Ag4Ba7Pt (Cm); DFT (r2SCAN); energy above the convex hull 70 meV atom⁻¹; cohesive energy of the solid 2.92 eV atom⁻¹; total DOS at the Fermi energy 0.67 per eV per atom; γ_band 19.0 mJ/(mol K²); theoretical density 5.23 g/cc; energy of formation including the spin-orbit interaction -0.288 eV atom⁻¹
Ba6Rh2Pt (P-31m); DFT (r2SCAN); energy above the convex hull 41 meV atom⁻¹; cohesive energy of the solid 3.55 eV atom⁻¹; total DOS at the Fermi energy 0.51 per eV per atom; γ_band 10.89 mJ/(mol K²); theoretical density 5.49 g/cc; energy of formation including the spin-orbit interaction -0.329 eV atom⁻¹
Ti2V2C3 (C2/m); DFT (r2SCAN); energy above the convex hull 0.0 meV atom⁻¹; cohesive energy of the solid 6.75 eV atom⁻¹; total DOS at the Fermi energy 0.38 per eV per atom; γ_band 6.23 mJ/(mol K²); theoretical density 5.14 g/cc
Sr8SnBi5 (I-4); r²SCAN+rVV10; energy above the convex hull 58 meV atom⁻¹; cohesive energy of the solid 3.29 eV atom⁻¹; total DOS at the Fermi energy 0.12 per eV per atom; γ_band 4.1 mJ/(mol K²); theoretical density 5.98 g/cc; energy of formation including the spin-orbit interaction -1.017 eV atom⁻¹
Co4Ge5 (P-4c2); DFT (r2SCAN); energy above the convex hull 73 meV atom⁻¹; cohesive energy of the solid 4.28 eV atom⁻¹; total DOS at the Fermi energy 0.06 per eV per atom; γ_band 1.35 mJ/(mol K²); theoretical density 8.05 g/cc
GaMo2Ti3 (P4/mmm); DFT (r2SCAN); energy above the convex hull 52 meV atom⁻¹; cohesive energy of the solid 4.96 eV atom⁻¹; total DOS at the Fermi energy 0.91 per eV per atom; γ_band 12.90 mJ/(mol K²); theoretical density 7.10 g/cc
NO3Ti4 (Pm-3m); DFT (r2SCAN); energy above the convex hull 207 meV atom⁻¹; cohesive energy of the solid 6.39 eV atom⁻¹; total DOS at the Fermi energy 0.58 per eV per atom; γ_band 10.88 mJ/(mol K²); theoretical density 5.44 g/cc
KO6OsPb2 (P2_1/c); DFT (r2SCAN); energy above the convex hull 16 meV atom⁻¹; cohesive energy of the solid 4.49 eV atom⁻¹; total DOS at the Fermi energy 0.17 per eV per atom; γ_band 4.0 mJ/(mol K²); theoretical density 7.92 g/cc; energy of formation including the spin-orbit interaction -1.269 eV atom⁻¹
GeMnNb (I4/mmm); DFT (r2SCAN); energy above the convex hull 48 meV atom⁻¹; cohesive energy of the solid 4.90 eV atom⁻¹; total DOS at the Fermi energy 0.40 per eV per atom; γ_band 2.82 mJ/(mol K²); theoretical density 8.10 g/cc
AlNb2Ti (P4/mmm); DFT (r2SCAN); energy above the convex hull 41 meV atom⁻¹; cohesive energy of the solid 5.53 eV atom⁻¹; total DOS at the Fermi energy 1.05 per eV per atom; γ_band 9.92 mJ/(mol K²); theoretical density 6.32 g/cc
Cu3Ni13 (Amm2); DFT (r2SCAN); energy above the convex hull 39 meV atom⁻¹; cohesive energy of the solid 4.47 eV atom⁻¹; total DOS at the Fermi energy 1.20 per eV per atom; γ_band 45.4 mJ/(mol K²); theoretical density 9.28 g/cc
Ba2S5SnTe (Cmc2_1); r²SCAN+rVV10; energy above the convex hull 90 meV atom⁻¹; cohesive energy of the solid 4.12 eV atom⁻¹; total DOS at the Fermi energy 0.11 per eV per atom; γ_band 2.34 mJ/(mol K²); theoretical density 4.51 g/cc; energy of formation including the spin-orbit interaction -1.255 eV atom⁻¹